{"compound": "orthorhombic Cs6Ag3Ta2AsTe4S8", "space_group": "Fddd, #70", "method": "r²SCAN+rVV10", "magnetic moment per formula unit [μB]": 0.00}
{"compound": "tetragonal Nb3CuFe2", "space_group": "P4/mmm, #123", "method": "mTASK", "remark": "another spin order may be lower", "total spin moment per formula unit [μB]": 2.73}
{"compound": "monoclinic LiMg2Al3Te7", "space_group": "C2, #5", "method": "r2SCAN", "total magnetization per formula unit [μB]": 0.00}
{"compound": "cubic Li3CuSiSe4", "space_group": "P-43m, #215", "method": "HSE06", "total magnetic moment per formula unit [μB]": 0.00}
{"compound": "FeCo2Ga", "space_group": "Fm-3m", "method": "HSE06", "magnetic moment [μB/formula unit]": 5.84}
{"compound": "orthorhombic Co2Pt3PdSi3", "space_group": "Amm2, #38", "method": "r2SCAN", "remark": "another spin order may be lower", "total magnetic moment [μB per formula unit]": 2.47}
{"compound": "AuSbTe4", "space_group": "P-3m1", "method": "r²SCAN+D4", "total magnetic moment [μB per formula unit]": 0.00}
{"compound": "Cs15Ca16CrI16Br32", "space_group": "Cm", "method": "r²SCAN0", "remark": "the magnetic order is undecided", "total spin moment [μB/formula unit]": 5.00}
{"compound": "CsTi20N24", "space_group": "P-3m1", "method": "r2SCAN", "total magnetic moment [μB per formula unit]": 0.00}
{"compound": "orthorhombic YCoAl2", "space_group": "Cmcm, #63", "method": "PBE", "total spin moment per formula unit [μB]": 0.00}
{"compound": "rhombohedral K3Cu3As2", "space_group": "R-3m, #166", "method": "r²SCAN+rVV10", "total magnetic moment per formula unit [μB]": 0.00}
{"compound": "monoclinic ZrSn3O8", "space_group": "P2, #3", "method": "PBEsol", "net magnetic moment [μB per formula unit]": 0.00}